First-principles data

Q: What does DFT-r2SCAN give for Zr2NiSb (Amm2)?
A: The volumetric mass density is 7.614 g/cc, the avg. NN distance r_NN is 2.644 Å, the lattice constant a is 3.885 Å, the b is 3.864 Å, the c-axis length is 10.54 Å and the mean first-shell distance ⟨R⟩ for the Zr site is 2.873 Å.

Task: estimate the DFT-r2SCAN result for Ca4Ni5P5 (Cmcm).
Answer: formation energy -0.96 eV/atom

Task: estimate the PBEsol+DMFT result for PdKRbBr₄ (Pmmm, #47) (strained +3.38% in shear between [001] and [100]).
Answer: largest persistent d-electron local moment in the paramagnet 0.017 μ_B and maximum short-time (τ = 0) d-shell moment 0.799 μ_B

Task: estimate the r²SCAN+rVV10 result for PbMgAcI (R3̄m, #166).
Answer: minimum magnesium–lead bond distance d_min 2.95 Å, minimum actinium–lead bond distance d_min 3.32 Å and minimum actinium–iodine bond distance d_min 3.45 Å

Task: estimate the DFT-HSE06 result for C₇H₆N₄S₃ (P2₁, #4).
Answer: calculated E_g 1.79 eV

Task: estimate the DFT-r2SCAN result for CuPdNiLa₂ (P2₁/m, #11).
Answer: reflectance at a wavelength of 450 nm 50 %, reflectance at a wavelength of 550 nm 51 %, reflectance at a wavelength of 633 nm 52 % and reflectance at a wavelength of 650 nm 52 %

Q: What does DFT-r2SCAN give for W₂ZrB₆ (R3̄m, #166)?
A: The formation energy is -0.56 eV/atom.

Q: What does DFT-r2SCAN give for AgZn5 (Amm2)?
A: The bare conduction-electron plasma energy E_p is 7.93 eV, the lowest principal unscreened plasma frequency is 7.77 eV, the lowest plasmon frequency is 11.90 eV, the −ε′/ε″ (633 nm) is 0.35, the total solar absorptance of an opaque surface is 24 % and the visible light transmission (VLT) through a 10 nm film is 9 %.

Task: estimate the DFT-r2SCAN result for tetragonal lutetium digermanate (absolute temperature 300 K).
Answer: 100 × F_cubic/F_harmonic at classical thermal displacements 14, 4ph percentage of the scattering rate of heat-carrying modes 8 and wave-like tunneling share of κ_L in percent 10

Q: What does r²SCAN+rVV10 give for amorphous Si84Al10P6 oxide (remark: a learned potential made the glass; the cells have voids)?
A: The specific mass is 2.26 g/cc.

Q: What does DFT-r2SCAN give for Al₂ZnAu₅ (C2/c, #15)?
A: The minimum gold–zinc bond distance d_min is 2.52 Å and the minimum gold–aluminum bond distance d_min is 2.56 Å.

Q: What does rVV10 give for Bi2Te3-type indium sesquitelluride (+1.2% uniaxial strain parallel to [0001])?
A: The calculated E_g is 0.00 eV.
Experimentally, unstrained In2Te3 (F-43m) has a band gap of 1.0 eV (298 K).

Task: estimate the DFT-PBEsol result for Ce2PdIn8 (P4/mmm) (-1.5% uniaxial strain along [100]).
Answer: net spin moment 0.11 μB per atom

Q: What does DFT-r2SCAN give for Zn₃Ru₂La₂ (C2/m, #12)?
A: The volume is 20.1 Å³/atom.

Q: What does r²SCAN+rVV10 give for I4/mcm Hf2Ge(101) on 4H SiC(11-20)?
A: The shortest distance across the interface is 2.10 Å and the interface dipole potential is -1.38 eV.

Q: What does PET-OMat-S (machine-learned potential) give for TiVSiC₃ (P3m1, #156) (at 6 GPa) (remark: without LO-TO splitting)?
A: The top zone-centre optical mode is 796 cm⁻¹.